Calculated properties

Calculations on Sn2CaCs3Br9 (space group #164) with r²SCAN+rVV10 yield a volume of the conventional unit cell (Z = 1) of 570.6 Å³ and a volume per atom of 38.04 Å³.
Calculations on Lu5Si3 (space group #193) with revPBE yield a volume of the conventional unit cell (16 atoms) of 366.7 Å³.
Calculations on Ge2SSe3 (space group P3m1) with DFT-LDA yield a unit-cell volume of 126.9 Å³ and a number of formula units Z of 1.
Calculations on KLaHfSnO6 (space group F-43m) with GGA-PBEsol yield a unit cell volume (Z = 4) of 540.0 Å³.
With PET-OMAD-S (machine-learned potential), we obtain for CdSrCs2Cl6 (space group #225) a unit cell volume of 1259 Å³ and a number of formula units Z of 4.
Calculations on RuYSi3 (space group #107) with r²SCAN yield a unit-cell volume (Z = 2) of 169.4 Å³.
Calculations on GaAg2 (space group #189) with GGA-PBE yield a unit-cell volume of 155.6 Å³ and a number of formula units Z of 3.
Calculations on ZnTe (zinc telluride) (space group #160) with DFT-LDA yield a unit cell volume (hexagonal axes, Z = 9) of 492.2 Å³ and a volume per atom of 27.34 Å³.
With r²SCAN+U, we obtain for TlNp2F8 (space group C2/m) a conventional cell volume of 349.8 Å³, a number of formula units Z of 2 and a volume per atom of 15.90 Å³.
Calculations on Zn11Sr3 (space group #71) with r²SCAN yield a cell volume of 553.3 Å³ and a number of atoms in the cell of 28.
Calculations on SnP (tin monophosphide) (space group #12) with rVV10 yield a unit cell volume (24 atoms) of 640.0 Å³.
With GGA-PBE, we obtain for Pd2CoSi6 (space group #164) a cell volume V (Z = 1) of 135.0 Å³.
Calculations on SnBa4SiTe8 (space group #6) with GGA-PBEsol yield a cell volume V of 520.0 Å³ and a number of formula units Z of 1.
With HSE, we obtain for SrMgZn (space group P4/nmm) a cell volume V (Z = 2) of 173.7 Å³.
With GGA-PBEsol, we obtain for Cd3Hg2Te5 (space group #160) a unit-cell volume (hexagonal axes) of 1033 Å³ and a number of formula units Z of 3.
Calculations on C12H14CaN4O8 (space group #15) with r²SCAN+rVV10 yield a cell volume V (Z = 4) of 1588 Å³.
With DFT-LDA, we obtain for ZnHgSeTe (space group #160) a volume of the conventional unit cell (hexagonal axes) of 334.9 Å³ and a number of formula units Z of 3.
Calculations on ZrTiMg2O6 (space group #146) with rigid-ion Morse (force field) yield a conventional cell volume (hexagonal axes, 30 atoms) of 337.1 Å³.
Calculations on V3C4 (space group #71) with HSE yield a unit cell volume (14 atoms) of 110.1 Å³.
Calculations on GaFeTi (space group #107) with PET-OMat-S (machine-learned potential) yield a volume of the conventional unit cell of 83.15 Å³, a number of formula units Z of 2 and a volume per atom of 13.86 Å³.
With r²SCAN+rVV10, we obtain for Sc5Hf5Ge6 (space group Amm2) a conventional cell volume (Z = 2) of 620.5 Å³ and a volume per atom of 19.39 Å³.
With PET-OMAD-S (machine-learned potential), we obtain for PdSb2 (palladium diantimonide) (space group #58) a unit-cell volume (6 atoms) of 140.3 Å³.
With r²SCAN, we obtain for Ru2Gd5O12 (space group #12) a unit-cell volume of 516.8 Å³, a number of formula units Z of 2 and a volume per atom of 13.60 Å³.
With GGA-PBEsol, we obtain for Li4CuSi (space group P4/mmm) a unit cell volume (6 atoms) of 109.5 Å³ and a volume per atom of 18.25 Å³.
With GFN1-xTB (tight binding), we obtain for PtNi7Si8 (space group Cm) (remark: doubtful: it relaxed to a cell whose proportions differ from the given one's by over 8%) a cell volume of 455.8 Å³ and a number of formula units Z of 2.
With GGA-PBE, we obtain for fcc aluminum a volume of the conventional unit cell (4 atoms) of 65.85 Å³.
With GGA-PBE, we obtain for SmLa2Co11 (space group Immm) a unit cell volume of 455.0 Å³ and a number of formula units Z of 2.
Calculations on V7Ga4O16 (space group #166) with r²SCAN yield a cell volume V (hexagonal axes) of 975.2 Å³, a number of formula units Z of 3 and a volume per atom of 12.04 Å³.
Calculations on C14H26MnO20S2 (space group P-1) with r²SCAN+U+rVV10 yield a volume of the unit cell (63 atoms) of 579.0 Å³.
With r²SCAN, we obtain for CdLi4Ge2TeSe6 (space group #9) a volume of the conventional unit cell of 1416 Å³ and a number of formula units Z of 4.
Calculations on cubic Laves phase Zn2Hf with GGA-PBE yield a unit-cell volume of 397.0 Å³ and a number of atoms in the cell of 24.
Calculations on In2B3P5 (space group #44) with PET-OMAD-S (machine-learned potential) yield a unit cell volume (20 atoms) of 315.6 Å³ and a volume per atom of 15.78 Å³.